Simulation summary

* B2 AlRu (Pm-3m): revPBE unit cell volume 27.50 Å³, number of atoms in the cell 2, volume per atom 13.75 Å³
* BeCdS4Si (I-4): r2SCAN+rVV10 unit cell volume (14 atoms) 279.3 Å³
* hexagonal LiO (P63/mmc): r2SCAN+D3(BJ)-ATM unit cell volume 62.70 Å³, number of atoms in the cell 8, volume per atom 7.837 Å³
* Nb4C2SbS (P-6m2): r2SCAN unit cell volume 118.7 Å³, number of formula units Z 1
* Li2ReAl2 (R-3m): PBE unit cell volume (hexagonal axes, Z = 6) 438.9 Å³
* Ni5PdSi3 (Amm2): r2SCAN unit cell volume 205.3 Å³, number of formula units Z 2
* CoLu2O14Se2Te2 (P-1): r2SCAN+U unit cell volume (21 atoms) 310.2 Å³
* PbZn5Se3Te3 (P3m1): r2SCAN+rVV10 unit cell volume 327.9 Å³, number of atoms in the cell 12
* Mo3TeSe3 (R-3): r2SCAN+rVV10 unit cell volume (hexagonal axes) 928.6 Å³, number of atoms in the cell 42
* CuFe2Pt (P4/mmm): r2SCAN unit cell volume 51.33 Å³, number of atoms in the cell 4
* Ni3Au3Sn2 (Pm): r2SCAN unit cell volume 126.0 Å³, number of atoms in the cell 8
* Hf2LuZr (Pmm2): PBEsol unit cell volume 91.50 Å³, number of atoms in the cell 4
* Mg3Ti5 (Cmmm): EAM (force field) unit cell volume 309.0 Å³, number of formula units Z 2, volume per atom 19.31 Å³
* HfCo2Si2 (I4/mmm): r2SCAN unit cell volume 130.7 Å³, number of formula units Z 2
* BaMoO4 (P21/m): PBEsol unit cell volume (Z = 2) 202.8 Å³, volume per atom 16.90 Å³
* Ga4S3Se2Te (Cm): PBEsol unit cell volume 529.2 Å³, number of formula units Z 2, volume per atom 26.46 Å³
* Cu2Ga3 (P-3m1): PBEsol+D3(BJ) unit cell volume 71.98 Å³, number of formula units Z 1
* MgN2Ti2 (P-3m1): r2SCAN unit cell volume 58.40 Å³, number of formula units Z 1
* Cs2Mg4SSe3 (Amm2): GAM unit cell volume 652.8 Å³, number of atoms in the cell 20
* CuRhSr2 (R3m): r2SCAN+rVV10 unit cell volume (hexagonal axes, Z = 3) 366.7 Å³, volume per atom 30.56 Å³
* Heusler Cu2InTi (Fm-3m): r2SCAN unit cell volume (16 atoms) 238.1 Å³
* CoPtSi2 (P4/mmm): PBEsol unit cell volume (4 atoms) 49.32 Å³
* P3Sb (R3): PBEsol unit cell volume (hexagonal axes, 12 atoms) 258.2 Å³, volume per atom 21.51 Å³
* As4Au2Rb (I4/mmm): r2SCAN+rVV10 unit cell volume 359.5 Å³, number of atoms in the cell 14, volume per atom 25.68 Å³